Calculated properties

At the r2SCAN level, alpha-Li2ZnGeS4 shows a calculated least direct gap slope with log volume of 0.64 eV and a hydrostatic bulk modulus of 45.4 GPa.

According to r2SCAN+rVV10, monoclinic Sn4TeS3 in Pm has a calculated least direct gap slope with log volume of 2.02 eV and a hydrostatic bulk modulus of 29.2 GPa.

According to r2SCAN, tetragonal Ba2CuTeO6 in I4/mmm has a calculated least direct gap slope with log volume of 2.67 eV, a log moment slope with log volume of -0.11 and a hydrostatic bulk modulus of 112 GPa.